First-principles data

Crystal; Space group; Case; Functional; Remark; Result
Sn₂AgLaTe₄; P2/m, monoclinic; -; HSE06; -; "calculated Eg^dir 1.14 eV; calculated band gap in the presence of spin-orbit coupling 0.69 eV; calculated min. direct gap (incl. SOC) 0.96 eV"
TiTa2Mo6; P-31m; -; r²SCAN; -; "rigidity modulus 91.1 GPa; Young modulus 242 GPa; Poisson ratio (ν) 0.33; density 11.3 g/cm3; incompressibility K 236 GPa; A^U 0.28"
MoNiO₃; R-3, rhombohedral; -1% (0001) biaxial strain; PET-OMat-S (machine-learned potential); doubtful: it relaxed to a cell whose proportions differ from the given one's by over 8%; lowest optical-branch frequency at the BZ center (negative for an imaginary mode) 137.2 cm-1
Mo₅V₂; C2/m, monoclinic; -; r²SCAN; -; "rigidity modulus 106 GPa; Young modulus 278 GPa; Poisson ratio (ν) 0.32; density 9.26 g/cm3; incompressibility K 253 GPa; A^U 0.46"
IrPdBiO₆; P4₂nm, tetragonal; -; r²SCAN; -; "orbital-resolved DOS at EF for Bi 6s (eV⁻¹ per Bi atom) 0.080; orbital-resolved DOS at EF for Bi 6p (eV⁻¹ per Bi atom) 0.034; orbital-resolved DOS at EF for Pd 4d (eV⁻¹ per Pd atom) 0.60; orbital-resolved DOS at EF for Ir 5d (eV⁻¹ per Ir atom) 0.51; orbital-resolved DOS at EF for O 2p (eV⁻¹ per O atom) 0.15"
NbYSrBaO₆; P222, orthorhombic; -; r²SCAN; -; "Nb–O nearest-neighbor distance 1.98 angstrom; Y–O nearest-neighbor distance 2.22 angstrom; Sr–O nearest-neighbor distance 2.56 angstrom; Ba–O nearest-neighbor distance 2.73 angstrom"
In₂Cu₂Pd₃; R-3m, rhombohedral; -0.5% (0001) biaxial strain; SevenNet-0 (machine-learned potential); -; average volume per atom 16.3 Å3/atom
ZnCdTe₂; I-42d, tetragonal; -; r2SCAN+rVV10; -; "principal component of the electric field gradient at the cadmium site 1.49 ×10²¹ V/m²; asymmetry parameter of the electric field gradient at Cd 0.00; principal component of the electric field gradient at the zinc site -0.35 ×10²¹ V/m²; asymmetry parameter of the electric field gradient at Zn 0.00; Zn quadrupolar coupling magnitude 1.03 MHz; highest zero-field quadrupole resonance frequency of the Zn nuclei 0.310 MHz"
CrCu₂S₄; P-42m, tetragonal; -; r2SCAN and r2SCAN+rVV10; -; highest polar longitudinal optical phonon frequency 491 cm-1
Cr₃NiP₆Te₂O₂₄; P1, triclinic; -; r2SCAN+U; -; "bulk modulus divided by modulus of rigidity 1.21; speed of longitudinal sound waves 5.63 km s⁻¹; vt 3.53 km s⁻¹; mean sound velocity vm 3.89 km s⁻¹; Debye characteristic temperature 499 K; theoretical minimum κL 1.3 W/(m·K)"
C₂I₄O₂Pt₂; C2/c, monoclinic; -1.6% (010) biaxial strain; r2SCAN+D3(BJ); doubtful; hole eff. mass (directional harmonic avg.) 1.920 m_0
Sn₂RuY; Cmcm, orthorhombic; 99Ru Mössbauer spectrum; r²SCAN; -; "chemical isomer shift of Ru relative to ruthenium metal -0.49 mm/s; Ru quadrupole interaction eQV_zz 0.46 mm/s; principal component of the electric field gradient at the ruthenium site 5.88 ×10²¹ V/m²; asymmetry parameter of the electric field gradient at Ru 0.22"